Simulation summary

Q: What does r2SCAN give for Mg₃Ti₂O₇ (magnesium titanium oxide) in Cmc2₁, no. 36?
A: The elastic constant (C11) is 311 GPa, the elastic constant (C12) is 91.4 GPa, the elastic constant (C13) is 116 GPa, the elastic constant (C22) is 287 GPa, the elastic constant (C23) is 101 GPa and the elastic constant (C33) is 327 GPa.